First-principles data

Li2SnS2Se [Cmc21] was studied in DFT-HSE06, where its volume of the unit cell (Z = 4) equals 561.0 Å³. PtBr2I2 [No. 65] was studied in r²SCAN+D3(BJ), where its unit cell volume equals 300.3 Å³, its number of atoms in the cell equals 10 and its volume per atom equals 30.03 Å³. Within AM05, GaBP2 [No. 115] is found to have a conventional cell volume of 61.87 Å³, a number of atoms in the cell of 4 and a volume per atom of 15.47 Å³. rock-salt CoO [Fm-3m] was studied in DFT-r2SCAN (remark: not the ground state), where its unit cell volume equals 75.05 Å³ and its number of atoms in the cell equals 8. BaCo4F12 [No. 12] was studied in r²SCAN+U, where its volume of the conventional unit cell (34 atoms) equals 498.8 Å³. Mo2AlSiGe2 [Amm2] was studied in r²SCAN+rVV10, where its conventional cell volume equals 173.6 Å³ and its number of formula units Z equals 2. Al3PAs2 [Imm2] was studied in DFT-r2SCAN, where its unit cell volume (Z = 2) equals 264.3 Å³. Within DFT-PBEsol, GaAl2As3 [No. 156] is found to have a cell volume V of 136.7 Å³, a number of formula units Z of 1 and a volume per atom of 22.79 Å³. Within DFT-r2SCAN, ScTiP2 [No. 166] is found to have a cell volume V (hexagonal axes, 12 atoms) of 203.5 Å³. LiYS2 [R3m] was studied in DFT-PBEsol, where its unit-cell volume (hexagonal axes, Z = 3) equals 246.8 Å³. La4Ru4SnGeSi2 [No. 107] was studied in DFT-PBEsol, where its unit-cell volume equals 524.0 Å³, its number of formula units Z equals 2 and its volume per atom equals 21.83 Å³. Within AM05, AlCu [P-6m2] is found to have a volume of the conventional unit cell (Z = 1) of 26.46 Å³. KAlSnPbO6 [No. 146] was studied in DFT-PBEsol, where its unit cell volume (hexagonal axes) equals 383.0 Å³, its number of atoms in the cell equals 30 and its volume per atom equals 12.77 Å³. In7N2P3As2 [No. 44] was studied in DFT-PBEsol, where its unit cell volume (Z = 2) equals 640.0 Å³. Within DFT-PBEsol, Co4RuNi [No. 187] is found to have a unit cell volume of 65.80 Å³, a number of formula units Z of 1 and a volume per atom of 10.97 Å³. PbCdS2 [No. 123] was studied in r²SCAN+SOC, where its cell volume equals 93.72 Å³ and its number of formula units Z equals 1. Within rev-vdW-DF2, NbRu2Al [Fm-3m] is found to have a unit cell volume (Z = 4) of 234.3 Å³. Within PET-OMat-S (machine-learned potential), Ag2ZnGeSe3Te [No. 8] is found to have a unit cell volume of 434.0 Å³, a number of atoms in the cell of 16 and a volume per atom of 27.13 Å³. Within r²SCAN+rVV10, HfMoP [No. 189] is found to have a unit-cell volume (9 atoms) of 139.5 Å³. lead(II) bromide [No. 136] was studied in SCAN, where its unit cell volume (6 atoms) equals 227.0 Å³. ScCuOSe [No. 129] was studied in DFT-HSE06, where its volume of the unit cell equals 118.9 Å³ and its number of atoms in the cell equals 8. Within HSEsol, Rb2CuAs [Cmcm] is found to have a unit cell volume of 484.5 Å³ and a number of atoms in the cell of 16. alpha-calcium digermanide was studied in DFT-r2SCAN, where its conventional cell volume (Z = 2) equals 140.8 Å³ and its volume per atom equals 23.47 Å³. Be2AlGa3O8 [No. 6] was studied in MACE-MPA-0 (machine-learned potential), where its unit cell volume equals 159.2 Å³ and its number of formula units Z equals 1. Within DFT-r2SCAN, MoNi2 [No. 63] is found to have a volume of the unit cell of 144.5 Å³ and a number of atoms in the cell of 12. C11b Ti2Pd was studied in EAM (force field), where its unit-cell volume equals 103.0 Å³, its number of atoms in the cell equals 6 and its volume per atom equals 17.16 Å³. Sr2CaIn3Bi6 [No. 12] was studied in DFT-HSE06, where its unit-cell volume (24 atoms) equals 740.0 Å³. Within MACE-MPA-0 (machine-learned potential), SnGe3 [P3m1] is found to have a unit cell volume of 105.2 Å³, a number of atoms in the cell of 4 and a volume per atom of 26.29 Å³. MgH4O2I2 [C2/m] was studied in OFR2, where its conventional cell volume equals 335.1 Å³ and its number of formula units Z equals 2. Within DFT-PBEsol, LaCo2As2 [No. 139] is found to have a cell volume V (Z = 2) of 166.8 Å³. WMoRhRu [No. 47] was studied in DFT-r2SCAN, where its cell volume equals 58.39 Å³ and its number of formula units Z equals 1. Within DFT-r2SCAN, In6AsSb5 [Cm] is found to have a conventional cell volume of 818.0 Å³ and a number of atoms in the cell of 24.